Computed values

Q: What does vdW-DF3-opt2 give for monoclinic W18O49 in No. 10?
A: The cell volume V is 891.8 Å³, the number of formula units Z is 1 and the volume per atom is 13.31 Å³.

Task: estimate the r2SCAN meta-GGA result for orthorhombic ScCm2TaO7 in No. 74.
Answer: volume of the conventional unit cell 584.8 Å³ and number of atoms in the cell 44